Computed values

Compound & Symmetry & Method & Bulk modulus divided by modulus of rigidity & Longitudinal elastic wave velocity (v$_l$) [km s⁻¹] & Shear wave velocity [km s⁻¹] & Debye-averaged speed of sound [km s⁻¹] & Debye temperature T$_D$ [K] & Lower limit of lattice thermal conductivity [W m-1 K-1] \\
\hline
cubic ZnRhRuV & F$\bar{4}$3m & DFT (r2SCAN) & 2.25 & 6.22 & 3.29 & 3.68 & 463 & 1.3 \\